Simulation summary

With r2SCAN, we obtain for hexagonal SrZn₅ (space group No. 191) (on the lattice of SrPt5) a lowest optical phonon at the zone centre (negative if imaginary) of 87.33 cm⁻¹.
With HSE06, we obtain for hexagonal Cr₂WN₃ (space group No. 194) a calculated band gap of 0.00 eV.
With PBEsol, we obtain for an orthorhombic La₂Zn₅Al(1 0 0) slab (space group No. 38) a surface energy of 1.20 J/m2.
Calculations on electrons in SrYCuTe2Se (space group Cmcm) with HSE06 with spin–orbit coupling yield a highest power factor over relaxation time (300 K) of 3.2 ×10¹⁰ W/(m K² s), a highest power factor over relaxation time (600 K) of 8.8 ×10¹⁰ W/(m K² s) and a highest power factor over relaxation time (900 K) of 16 ×10¹⁰ W/(m K² s).
Calculations on orthorhombic CuZnSnO₄ (space group No. 74) with r2SCAN yield a volume of 11.6 Å³/atom.
With r2SCAN+rVV10, we obtain for monoclinic Tl₃Ba₂USe₆ (space group No. 12) a field gradient Vzz (Ba) of 5.56 ×10²¹ V/m², a field gradient's asymmetry (Ba) of 0.36, a quadrupole coupling size (Ba) of 31.7 MHz and a highest NQR line (Ba) of 16.2 MHz.
As measured, Mn2SiO4 (Pnma) has a shear modulus of 54.5 GPa (300 K, isotropic average), a Poisson's ratio of 0.315 (300 K, isotropic, derived from measured elastic moduli), a density of 4.04 g/cm³ (olivine) and a bulk modulus of 129 GPa. Calculations on Mn2SiO4 (space group Pnma) with r2SCAN+U yield a shear modulus of 53.0 GPa, a Young's modulus of 140 GPa, a Poisson ratio of 0.32, a density of 4.12 g/cm³, a hydrostatic bulk modulus of 127 GPa and a universal anisotropy index of 0.22.
Calculations on tetragonal EuBi₂ (space group No. 141) with r2SCAN+rVV10 yield an elastic constant (C11) of 76.9 GPa, an elastic constant (C12) of 39.8 GPa, an elastic constant (C13) of 28.4 GPa, an elastic constant (C33) of 58.6 GPa, an elastic constant (C44) of 23.7 GPa and an elastic constant (C66) of 38.9 GPa.
Calculations on monoclinic La₂Ir₂Si₂C (space group No. 12) with r2SCAN yield a field gradient Vzz (C) of -3.08 ×10²¹ V/m².
Calculations on monoclinic La₃Zn₄Ge₂ (space group No. 12) with r2SCAN yield an elastic constant (C44) of 49.9 GPa, an elastic constant (C55) of 27.4 GPa, an elastic constant (C66) of 56.2 GPa, an elastic constant (C15) of -12.9 GPa, an elastic constant (C25) of 6.1 GPa and an elastic constant (C35) of -10.9 GPa.
Calculations on Li at the Ca position (Li_Ca) in monoclinic Ca₄Ta₂O₉ (space group No. 14) (site 4e at 0.38 0.02 0.07) with r2SCAN with HSE06 band edges (remark: further charges may be stable) yield a unpaired electrons (charge +1) of 0.00, a unpaired electrons (charge 0) of 1 and a unpaired electrons (charge -1) of 0.00.
With r2SCAN, we obtain for hexagonal TaCoB₄ (space group No. 191) an elastic constant (C11) of 649 GPa, an elastic constant (C12) of 155 GPa, an elastic constant (C13) of 211 GPa, an elastic constant (C33) of 334 GPa and an elastic constant (C44) of 144 GPa.
With PBEsol, we obtain for orthorhombic ReIr₅ (space group No. 65) (+1.5% biaxial strain in the (001) plane) a lowest optical phonon at the zone centre (negative if imaginary) of 99.50 cm⁻¹.
Calculations on N at the Se position (N_Se) in triclinic BaAg₂SnSeS₃ (space group No. 1) with HSE06 yield a transition level above valence band (0/-1) of 0.04 eV and a transition level below conduction band (0/-1) of 1.17 eV.
With r2SCAN+rVV10, we obtain for the tetragonal AgAlS₂(103)/tetragonal CuGaSe₂(103) heterojunction (remark: not checked against measurements) a valence offset (film less substrate) of -1.30 eV and a conduction offset (film less substrate) of 0.65 eV.
Calculations on monoclinic Cs₃SmEr₂S₆ (space group No. 12) with r2SCAN+rVV10 yield an electrons per atom (filled shells, Cs 5p) of 5.9, a band centre from the valence band top (filled shells, Cs 5p) of -8.01 eV, an electrons per atom (filled shells, Sm 5d) of 1.8, an electrons per atom (filled shells, Er 5d) of 1.8, an electrons per atom (filled shells, S 3p) of 4.9 and a band centre from the valence band top (filled shells, S 3p) of -1.39 eV.